When HoAsSe [No. 62] (600 K) is calculated with r2SCAN, the 100 × F_cubic/F_harmonic at classical thermal displacements is 24, the percentage of the inverse lifetime of heat-carrying phonons due to four-phonon collisions is 15 and the percentage of κ_lat carried by phonon coherences is 6. When ZnPo [No. 216] (300 K) is calculated with r²SCAN+rVV10, the 100 × F_cubic/F_harmonic at classical thermal displacements is 23, the percentage of the inverse lifetime of heat-carrying phonons due to four-phonon collisions is 44 and the percentage of κ_lat carried by phonon coherences is 1. When Ca3Mg2Cu2As4 [P-3m1] (at 300 K) is calculated with r2SCAN, the 100 × F_cubic/F_harmonic at classical thermal displacements is 20, the percentage of the inverse lifetime of heat-carrying phonons due to four-phonon collisions is 7 and the percentage of κ_lat carried by phonon coherences is 4. When Mo2Te3Se [No. 187] (300 K) is calculated with r²SCAN+rVV10, the 100 × F_cubic/F_harmonic at classical thermal displacements is 14, the percentage of the inverse lifetime of heat-carrying phonons due to four-phonon collisions is 3 and the percentage of κ_lat carried by phonon coherences is 0.00. We ran r²SCAN+U on FeAu3O6 [No. 12] (600 K) and found that its 100 × F_cubic/F_harmonic at classical thermal displacements is 19, its percentage of the inverse lifetime of heat-carrying phonons due to four-phonon collisions is 15 and its percentage of κ_lat carried by phonon coherences is 4. We ran r2SCAN on Te2O5 [No. 4] (300 K) and found that its 100 × F_cubic/F_harmonic at classical thermal displacements is 13, its percentage of the inverse lifetime of heat-carrying phonons due to four-phonon collisions is 8 and its percentage of κ_lat carried by phonon coherences is 3. When Ag2Al2Te3S [C2] (at 300 K) is calculated with r²SCAN+rVV10, the 100 × F_cubic/F_harmonic at classical thermal displacements is 22, the percentage of the inverse lifetime of heat-carrying phonons due to four-phonon collisions is 26 and the percentage of κ_lat carried by phonon coherences is 8. We ran r²SCAN+rVV10 on BaSrMgBi2 [No. 36] (600 K) and found that its 100 × F_cubic/F_harmonic at classical thermal displacements is 27, its percentage of the inverse lifetime of heat-carrying phonons due to four-phonon collisions is 19 and its percentage of κ_lat carried by phonon coherences is 12. We ran r2SCAN on orthorhombic NdGaO3 (300 K) and found that its 100 × F_cubic/F_harmonic at classical thermal displacements is 14, its percentage of the inverse lifetime of heat-carrying phonons due to four-phonon collisions is 4 and its percentage of κ_lat carried by phonon coherences is 8. We ran r²SCAN+rVV10 on Ge2SbS3 [No. 11] (300 K) and found that its 100 × F_cubic/F_harmonic at classical thermal displacements is 20, its percentage of the inverse lifetime of heat-carrying phonons due to four-phonon collisions is 11 and its percentage of κ_lat carried by phonon coherences is 5. When Ba3LaInO6 [No. 167] (600 K) is calculated with r2SCAN, the 100 × F_cubic/F_harmonic at classical thermal displacements is 23, the percentage of the inverse lifetime of heat-carrying phonons due to four-phonon collisions is 13 and the percentage of κ_lat carried by phonon coherences is 28. When Gd2ZnTiO6 [P21/c] (at 600 K) is calculated with r2SCAN, the 100 × F_cubic/F_harmonic at classical thermal displacements is 21, the percentage of the inverse lifetime of heat-carrying phonons due to four-phonon collisions is 15 and the percentage of κ_lat carried by phonon coherences is 34. When Zn3BeS4 [No. 215] (600 K) is calculated with r2SCAN, the 100 × F_cubic/F_harmonic at classical thermal displacements is 26, the percentage of the inverse lifetime of heat-carrying phonons due to four-phonon collisions is 17 and the percentage of κ_lat carried by phonon coherences is 3. We ran r2SCAN on Nd2MgSnO6 [No. 14] (300 K) and found that its 100 × F_cubic/F_harmonic at classical thermal displacements is 15, its percentage of the inverse lifetime of heat-carrying phonons due to four-phonon collisions is 7 and its percentage of κ_lat carried by phonon coherences is 7. When MgZrPt2Bi2 [No. 122] (300 K) is calculated with r2SCAN, the 100 × F_cubic/F_harmonic at classical thermal displacements is 16, the percentage of the inverse lifetime of heat-carrying phonons due to four-phonon collisions is 8 and the percentage of κ_lat carried by phonon coherences is 2. When RbK2Zn2F7 [No. 139] (300 K) is calculated with r2SCAN, the 100 × F_cubic/F_harmonic at classical thermal displacements is 25, the percentage of the inverse lifetime of heat-carrying phonons due to four-phonon collisions is 16 and the percentage of κ_lat carried by phonon coherences is 18.